crystal	space group	functional	formation energy [eV/atom]
Cl2 F4 Na1 V1	C2/m	DFT-r2SCAN	-2.47
In1 Pt4 Sb3 Sr2	P-4m2	DFT-r2SCAN	-0.87